{"formula": "Ti2VSb", "sg": "P42/mmc", "xc": "r2SCAN", "sizes of spin moments (with spin-orbit coupling, V) [μB]": 1.79}
{"formula": "B1 C1 Pd1 Y1", "sg": "P4/nmm, tetragonal", "xc": "r2SCAN", "colour CIELAB (L*)": 70, "colour CIELAB (a*)": -1, "colour CIELAB (b*)": -2, "colour CIELAB (C*)": 3}
{"formula": "germanium monosulfide", "sg": "Cmcm, orthorhombic", "xc": "r²SCAN+rVV10", "density [g/cm³]": 3.63, "energy above competing phases [meV/atom]": 28, "cohesive energy [eV/atom]": 3.84, "experimental value": "GeS (Pnma): cohesive energy 715 kJ/mol, or 3.71 eV per atom (heats of formation); GeS (amorphous): density 3.31 g/cm³ (red-brown form, specific gravity)"}
{"formula": "Co1 Ga1 V1", "sg": "P6₃/mmc, hexagonal", "xc": "r2SCAN", "unscreened plasma energy of free electrons [eV]": 3.50, "least unscreened plasma energy over polarisations [eV]": 3.41, "lowest plasmon [eV]": 19.50, "plasmonic quality −ε1/ε2 at 633 nm": 0.48, "sunlight absorbed by an opaque piece [%]": 38, "daylight through a 10 nm film [%]": 26}
{"formula": "ordered CdTe₀.₇₅S₀.₂₅", "sg": "Pmn2₁, orthorhombic", "case": "V_Te center, site 2a at 0 0.16 0.62", "xc": "DD-RSH-CAM", "remark": "further charges may be stable", "transition level above valence band (+2/0) [eV]": 1.23, "transition level below conduction band (+2/0) [eV]": 0.82}
{"formula": "Ba3 Cl1 O10 P3", "sg": "Pca2₁, orthorhombic", "xc": "revTPSS", "calculated band gap [eV]": 5.65}
{"formula": "Ag1 Cl4 Cu2 Li1", "sg": "I4̄2m, tetragonal", "xc": "r²SCAN shifted to the HSE06 gap", "refractive index at 589 nm (across c)": 1.91, "refractive index at 589 nm (along c)": 1.87}
{"formula": "Bi1 Sn3", "sg": "Immm, orthorhombic", "xc": "r²SCAN+rVV10", "states at the Fermi level per eV per atom of its element (Sn 5s)": 0.085, "states at the Fermi level per eV per atom of its element (Sn 5p)": 0.37, "states at the Fermi level per eV per atom of its element (Bi 6s)": 0.043, "states at the Fermi level per eV per atom of its element (Bi 6p)": 0.43}